Compound	Space group	Functional	Electronic DOS at the Fermi energy [per eV per atom]
AlCrIrMn	F-43m	r²SCAN	0.42
AgCaCu2In3Y2	Amm2	r²SCAN	0.54